## AuIn4S3 (No. 59)
r2SCAN+rVV10 results
electronic density of states N(EF) with SO coupling: 0.22 per eV per atom

## SrGa2As2 (No. 166)
r2SCAN+rVV10 results
formation energy from the elements: -0.78 eV atom⁻¹

## C14H20O2S (No. 1)
r2SCAN+rVV10 results
energy separation ΔE to the next valence band: 0.08 eV

## PrRh2SbN (No. 63)
r2SCAN results
remark: 4f moments left out
net magnetization: 0.00 μ_B/atom